Mg(NO3)2·2H2O (P2_1/c) by r²SCAN+rVV10 -> isochoric specific heat at 298 K 1.13 J/(g K)